Compound	Symmetry	System	measured	Theory	Remark	Result
AgCNTe	Pnnm, #58	-	-	PBEsol	-	hole mass (harmonic mean over directions) 0.414 m_e; median energy of the optical transitions 4.835 eV
Ba$_3$Li$_4$Sb$_4$	Immm, #71	-	-	r2SCAN+rVV10	-	elastic constant (C11) 74.0 GPa; elastic constant (C12) 25.4 GPa; elastic constant (C13) 19.3 GPa; elastic constant (C22) 58.4 GPa; elastic constant (C23) 9.2 GPa; elastic constant (C33) 77.5 GPa
BaAl(BO3)F2	P63/m	-	-	r2SCAN	-	highest polar longitudinal frequency 1383 cm-1
Mg8Sn3Ge	Pm-3m	-	-	r2SCAN	-	energy above hull 12 meV/atom; cohesive energy 2.55 eV/atom; density 3.49 g/cm³; formation energy with spin-orbit coupling -0.272 eV/atom
Y$_2$Mn$_2$Cm$_2$O$_5$Te$_2$F$_2$	C2, #5	-	-	r2SCAN	-	density 7.43 g/cm³; cohesive energy 5.78 eV/atom
Se$_6$TlU$_2$	Immm, #71	-	-	r2SCAN+rVV10	-	sizes of spin moments (with spin-orbit coupling, U) 1.80 μB
AlGaSb$_2$	I$\bar{4}$2d, #122	-	-	r2SCAN	-	band edge's slope at 300 K (valence edge at a fixed lattice) 0.14 meV/K; band edge's zero point shift (valence edge at a fixed lattice) 18 meV; band edge's shift at 300 K (valence edge at a fixed lattice) 49 meV
CrCuO$_3$SSr$_2$	P4/nmm, #129	-	-	r2SCAN and HSE06	-	electronic permittivity 4.87; ionic permittivity 10.0; refractive index 2.21; birefringence 0.058; reflectance below the gap 0.142; electronic polarisability 15.7 Å³ per formula unit
MgSn$_2$Zn	P4/mmm, #123	-	-	r2SCAN	-	quadrupole coupling size (Zn) 0.154 MHz; highest NQR line (Zn) 0.046 MHz; field gradient Vzz (Sn) 8.97 ×10²¹ V/m²; field gradient's asymmetry (Sn) 0.41
AgAlLa$_2$S$_5$	Cmc2$_1$, #36	-	-	r2SCAN	signs depend on the cell's orientation	second-harmonic coefficient (d32) -8.59 pm/V; second-harmonic coefficient (d31) 0.57 pm/V; second-harmonic coefficient (d33) 0.16 pm/V
CdSn$_x$Si$_{1-x}$P$_2$ (x = 0.733)	I$\bar{4}$2d, #122	random-alloy phase	-	r2SCAN+rVV10	-	volume 24 Å³ per atom
AuPd$_2$V	P4/mmm, #123	uniaxially strained by -0.75% along [100]	-	HSE06	-	lowest optical phonon at the zone centre (negative if imaginary) 71.97 cm⁻¹
B$_4$MoRe$_3$	P3m1, #156	-	-	r2SCAN	-	density 13.45 g/cm³; energy above competing phases 273 meV/atom; cohesive energy 6.76 eV/atom; states at Fermi level 0.54 per eV per atom
Cu2MgGeTe4	I-42m	-	-	r2SCAN+rVV10 and r2SCAN	-	mean electronic permittivity 12.38
Sc$_2$Si$_4$Ti$_3$	P2$_1$/c, #14	-	-	r2SCAN	-	shear modulus 90.7 GPa; Young's modulus 220 GPa; Poisson ratio 0.22; density 3.88 g/cm³; hydrostatic bulk modulus 129 GPa; universal anisotropy index 0.10
Ag2NiF8	P21/c	-	-	r2SCAN+U	-	volume 13 Å³ per atom
Na(110) on SnO2(110) (rutile structure)	-	-	-	r2SCAN+rVV10	-	spacing 1.14 Å
Y2Pt3Cu	R-3m	(02-21) surface	-	r2SCAN	-	work function 3.4 eV
AuCuFe$_2$O$_4$	P$\bar{6}$m2, #187	-2.4% biaxial strain parallel to (0001)	-	PBEsol	doubtful: it relaxed to a cell whose proportions differ from the given one's by over 8%	magnetic moment 0.3 μB per atom
Ti2V2Mo	C2/m	-	-	r2SCAN	-	states at the Fermi level 1.25 per eV per atom
hafnium disulfide	Fd$\bar{3}$m, #227	Zr$_{Hf}$ defect, in the growth regime where the defect forms most readily	-	r2SCAN with HSE06 band edges	-	formation energy with Fermi level at valence band top (charge +2) 0.39 eV; formation energy with Fermi level at valence band top (charge 0) 0.11 eV
Ac$_2$Cs$_2$HfSe$_6$	C2/m, #12	-	-	r2SCAN+rVV10	-	electrons per atom (filled shells, Cs 5p) 6.0; band centre from the valence band top (filled shells, Cs 5p) -7.93 eV; electrons per atom (filled shells, Ac 6d) 1.8; electrons per atom (filled shells, Ac 5f) 0.5; band centre from the valence band top (filled shells, Ac 5f) -2.22 eV; electrons per atom (filled shells, Hf 5d) 2.5
In2Te3	Imm2	-	In2Te3 (F-43m): band gap 1.0 eV (298 K)	HSEsol	-	calculated band gap 0.9 eV
Cl$_6$KTlZn	P312, #149	-	-	r2SCAN+rVV10	-	volume 28 Å³ per atom